Computed values

crystal, space group, theory, result, expt.
hexagonal MgGeO3, "P63/mmc, No. 194", r2SCAN, ΔEf -2.17 eV atom⁻¹, MgGeO3 (phase not stated): formation enthalpy -2.5046 eV/atom (298 K)
triclinic CsYCuBr6, "P1, No. 1", r²SCAN+rVV10, "electron DOS effective mass 5.7 m_0; conduction-band effective DOS at 300 K 3.4e+20 cm⁻³; separation between the lowest conduction band and the next one of the same spin 3.35 eV; energy offset to the CBM of the other spin channel 3.42 eV; effective mass (holes) 4.1 m_0; m*_DOS,h 2.7 m_0", -
rhombohedral Sc4Ru2PdCu, "R-3m, No. 166", r2SCAN, plasma energy 4.38 eV; square root of the mean-square Fermi velocity 5.18 ×10⁵ m/s; figure of merit ρ0λ 13.9 ×10⁻¹⁶ Ω m²; minimum plasma frequency 4.34 eV; highest plasma frequency ωp in any direction 4.40 eV; ρλ product along the best axis 13.7 ×10⁻¹⁶ Ω m², -
Ba6Lu2Mo3O18, R-3m, r2SCAN, mean atoms-in-molecules (AIM) basin volume for Ba 22.2 Å3; mean atoms-in-molecules (AIM) basin volume for Lu 11.4 Å3; mean atoms-in-molecules (AIM) basin volume for Mo 8.5 Å3; mean atoms-in-molecules (AIM) basin volume for O 13.3 Å3, -